{"compound": "In₄PtSr", "space_group": "Cmcm, no. 63", "method": "r2SCAN+rVV10, harmonic", "maximum phonon frequency (dispersion-corrected r2SCAN) [cm-1]": 183, "lattice vibrational entropy at T = 298 K calculated with vdW-corrected r2SCAN [J/(mol K)]": 270.6, "most negative phonon frequency with r2SCAN+rVV10 (imaginary shown as negative, 0 if no mode is imaginary) [cm-1]": 0, "RMS displacement of Pt along one axis at 0 K (r2SCAN+rVV10) [Å]": 0.03332, "platinum mean force constant ⟨F⟩ calculated with r2SCAN [N/m]": 130, "r2SCAN rms vibrational amplitude of Pt per Cartesian direction at 298 K [Å]": 0.09}
{"compound": "InPtSr", "space_group": "Pnma, no. 62", "method": "r2SCAN+rVV10, harmonic", "maximum phonon frequency (dispersion-corrected r2SCAN) [cm-1]": 164, "lattice vibrational entropy at T = 298 K calculated with vdW-corrected r2SCAN [J/(mol K)]": 133.2, "most negative phonon frequency with r2SCAN+rVV10 (imaginary shown as negative, 0 if no mode is imaginary) [cm-1]": 0, "RMS displacement of Pt along one axis at 0 K (r2SCAN+rVV10) [Å]": 0.03531, "platinum mean force constant ⟨F⟩ calculated with r2SCAN [N/m]": 78, "r2SCAN rms vibrational amplitude of Pt per Cartesian direction at 298 K [Å]": 0.096}